{"compound": "SrIn2P2", "space_group": "P63/mmc", "system": "electrons", "method": "r2SCAN + spin-orbit coupling", "remark": "The undoped crystal's own electrons and holes change the coefficient by 10 μV/K or more up to 10¹⁸ per cm³ at 900 K, and the second set's often at heavier doping and lower temperature too. Those values hang on the gap, and on giving electrons and holes the same relaxation time. r2SCAN usually makes a gap too narrow. HSE06 gives these bands a gap of 1.03 eV", "thermopower at 600 K for a doping level of 1e+18 cm⁻³ [uV/K]": -482, "thermopower at 600 K for a doping level of 1e+19 cm⁻³ [uV/K]": -322, "thermopower at 600 K for a doping level of 1e+20 cm⁻³ [uV/K]": -226, "thermopower at 600 K for a doping level of 1e+21 cm⁻³ [uV/K]": -98}
{"compound": "Ba2SrCaSb2O", "space_group": "Immm", "system": "holes", "method": "r2SCAN + spin-orbit coupling", "remark": "The undoped crystal's own electrons and holes change the coefficient by 10 μV/K or more up to 10¹⁹ per cm³ at 900 K, and the second set's often at heavier doping and lower temperature too. Those values hang on the gap, and on giving electrons and holes the same relaxation time. r2SCAN usually makes a gap too narrow. HSE06 gives these bands a gap of 0.76 eV", "thermopower at 600 K for a doping level of 1e+18 cm⁻³ [uV/K]": 465, "thermopower at 600 K for a doping level of 1e+19 cm⁻³ [uV/K]": 280, "thermopower at 600 K for a doping level of 1e+20 cm⁻³ [uV/K]": 107, "thermopower at 600 K for a doping level of 1e+21 cm⁻³ [uV/K]": 42}
{"compound": "CsNa2Cl3·2H2O", "space_group": "C2/c", "system": "electron carriers", "method": "r2SCAN + spin-orbit coupling", "thermopower at 600 K for a doping level of 1e+18 cm⁻³ [uV/K]": -475, "thermopower at 600 K for a doping level of 1e+19 cm⁻³ [uV/K]": -280, "thermopower at 600 K for a doping level of 1e+20 cm⁻³ [uV/K]": -111}
{"compound": "Na2 Se2", "space_group": "P6_3/mmc", "system": "holes", "method": "r2SCAN + spin-orbit coupling", "remark": "The undoped crystal's own electrons and holes change the coefficient by 10 μV/K or more up to 10¹⁸ per cm³ at 600 K and up to 10¹⁹ at 900 K, and the second set's often at heavier doping and lower temperature too. Those values, of which some even have their sign reversed, hang on the gap, and on giving electrons and holes the same relaxation time. r2SCAN usually makes a gap too narrow. HSE06 gives these bands a gap of 1.27 eV", "thermopower at 600 K for a doping level of 1e+18 cm⁻³ [uV/K]": 662, "thermopower at 600 K for a doping level of 1e+19 cm⁻³ [uV/K]": 477, "thermopower at 600 K for a doping level of 1e+20 cm⁻³ [uV/K]": 297, "thermopower at 600 K for a doping level of 1e+21 cm⁻³ [uV/K]": 152}
{"compound": "Al1 Ga1 Mg1 Se1 Te3", "space_group": "P1", "system": "electron carriers", "method": "HSE06 + spin-orbit coupling", "thermopower at 600 K for a doping level of 1e+18 cm⁻³ [uV/K]": -504, "thermopower at 600 K for a doping level of 1e+19 cm⁻³ [uV/K]": -311, "thermopower at 600 K for a doping level of 1e+20 cm⁻³ [uV/K]": -151, "thermopower at 600 K for a doping level of 1e+21 cm⁻³ [uV/K]": -61}
{"compound": "BaB6", "space_group": "Pm-3m", "system": "holes", "method": "r2SCAN + spin-orbit coupling", "remark": "The undoped crystal's own electrons and holes change the coefficient by 10 μV/K or more up to 10¹⁹ per cm³ at 300 K, up to 10²⁰ at 600 K and up to 10²⁰ at 900 K, and the second set's often at heavier doping and lower temperature too. Those values, of which some even have their sign reversed, hang on the gap, and on giving electrons and holes the same relaxation time. r2SCAN usually makes a gap too narrow. HSE06 gives these bands a gap of 0.40 eV", "thermopower at 600 K for a doping level of 1e+18 cm⁻³ [uV/K]": 2, "thermopower at 600 K for a doping level of 1e+19 cm⁻³ [uV/K]": 26, "thermopower at 600 K for a doping level of 1e+20 cm⁻³ [uV/K]": 152, "thermopower at 600 K for a doping level of 1e+21 cm⁻³ [uV/K]": 90}
{"compound": "Li3 Nd1 Sb2", "space_group": "P-3m1", "system": "holes", "method": "HSE06", "thermopower at 600 K for a doping level of 1e+18 cm⁻³ [uV/K]": -7, "thermopower at 600 K for a doping level of 1e+19 cm⁻³ [uV/K]": 59, "thermopower at 600 K for a doping level of 1e+20 cm⁻³ [uV/K]": 102}
{"compound": "InS", "space_group": "P-6m2", "system": "holes", "method": "r2SCAN + spin-orbit coupling", "thermopower at 600 K for a doping level of 1e+18 cm⁻³ [uV/K]": 554, "thermopower at 600 K for a doping level of 1e+19 cm⁻³ [uV/K]": 357, "thermopower at 600 K for a doping level of 1e+20 cm⁻³ [uV/K]": 172}
{"compound": "Na2TiO3", "space_group": "C2/c", "system": "electrons", "method": "HSE06 + spin-orbit coupling", "thermopower at 600 K for a doping level of 1e+18 cm⁻³ [uV/K]": -732, "thermopower at 600 K for a doping level of 1e+19 cm⁻³ [uV/K]": -534, "thermopower at 600 K for a doping level of 1e+20 cm⁻³ [uV/K]": -337, "thermopower at 600 K for a doping level of 1e+21 cm⁻³ [uV/K]": -153}
{"compound": "Na1 O2 Y1", "space_group": "C2/c", "system": "holes", "method": "r2SCAN + spin-orbit coupling", "thermopower at 600 K for a doping level of 1e+18 cm⁻³ [uV/K]": 831, "thermopower at 600 K for a doping level of 1e+19 cm⁻³ [uV/K]": 633, "thermopower at 600 K for a doping level of 1e+20 cm⁻³ [uV/K]": 435, "thermopower at 600 K for a doping level of 1e+21 cm⁻³ [uV/K]": 241}
{"compound": "Tl3TaS4", "space_group": "I-43m", "system": "electrons", "method": "r2SCAN + spin-orbit coupling", "thermopower at 600 K for a doping level of 1e+18 cm⁻³ [uV/K]": -598, "thermopower at 600 K for a doping level of 1e+19 cm⁻³ [uV/K]": -401, "thermopower at 600 K for a doping level of 1e+20 cm⁻³ [uV/K]": -214, "thermopower at 600 K for a doping level of 1e+21 cm⁻³ [uV/K]": -98}
{"compound": "Na2 O5 Si2", "space_group": "P2_1/c", "system": "holes", "method": "HSE06 + spin-orbit coupling", "remark": "The holes are so heavy that they may hop rather than move in bands, which the calculation assumes", "thermopower at 600 K for a doping level of 1e+18 cm⁻³ [uV/K]": 838, "thermopower at 600 K for a doping level of 1e+19 cm⁻³ [uV/K]": 640, "thermopower at 600 K for a doping level of 1e+20 cm⁻³ [uV/K]": 441, "thermopower at 600 K for a doping level of 1e+21 cm⁻³ [uV/K]": 242}